We ran r2SCAN+D3(BJ) on CdCl2 (R-3m) and found that its conventional cell volume (hexagonal axes, Z = 3) is 222.1 Å³. We ran HSE06 on anglesite (PbSO4) and found that its conventional cell volume (24 atoms) is 330.7 Å³. When AgLaZnCa (P4mm) is calculated with PET-OMat-S (machine-learned potential), the conventional cell volume (Z = 1) is 106.2 Å³. When PtCuCo2W2Ti2 (Fmmm) is calculated with r2SCAN+rVV10, the conventional cell volume (32 atoms) is 432.4 Å³. When GaB7N4As4 (Pmm2) is calculated with rev-vdW-DF2, the conventional cell volume is 217.5 Å³ and the number of formula units Z is 1. We ran MACE-MPA-0+D3(BJ) (machine-learned potential) on Al2GaIn4P7 (R3m) and found that its conventional cell volume (hexagonal axes) is 982.8 Å³, its number of atoms in the cell is 42 and its volume per atom is 23.40 Å³. We ran r2SCAN+rVV10 on BiNiTi (Pmma) and found that its conventional cell volume (6 atoms) is 119.8 Å³. When Ga2B2P3Sb (R3m) is calculated with HSE06, the conventional cell volume (hexagonal axes) is 420.1 Å³, the number of atoms in the cell is 24 and the volume per atom is 17.50 Å³. When Pt6Zn5Si (Immm) is calculated with r²SCAN, the conventional cell volume (24 atoms) is 338.4 Å³. When Co3V2B2 (Cmmm) is calculated with r²SCAN, the conventional cell volume is 136.9 Å³, the number of formula units Z is 2 and the volume per atom is 9.780 Å³. We ran SevenNet-0+D3(BJ) (machine-learned potential) on LiH3O2 (C2/m) and found that its conventional cell volume is 178.1 Å³ and its number of formula units Z is 4. When Cd2Mg3O5 (C2/m) is calculated with PET-OMat-S (machine-learned potential), the conventional cell volume is 226.5 Å³ and the number of atoms in the cell is 20. When NiCo3 (R-3m) is calculated with MACE-MPA-0 (machine-learned potential), the conventional cell volume (hexagonal axes, 12 atoms) is 131.1 Å³. We ran PBEsol on RhSrSi3 (I4mm) and found that its conventional cell volume is 177.4 Å³ and its number of atoms in the cell is 10. When Sr3Ge5 (Fdd2) is calculated with r²SCAN, the conventional cell volume is 1729 Å³ and the number of atoms in the cell is 64. We ran r2SCAN+U on Cu2GdO4 (C2/c) and found that its conventional cell volume (Z = 4) is 312.2 Å³ and its volume per atom is 11.15 Å³.